| formula | symmetry | method | interband ε2 (3 eV) | interband ε2 (5 eV) |
|---|---|---|---|---|
| Ca3RuGa3Ge2 | P-62m | r2SCAN meta-GGA | 13 | 7.5 |